crystal, symmetry, functional, result
CaPd, "Cmcm, #63", GGA-PBEsol, cell volume 180.2 Å³; number of atoms in the cell 8
Y2Ni4AlSi3, "P-4m2, #115", BEEF-vdW, unit cell volume (10 atoms) 153.0 Å³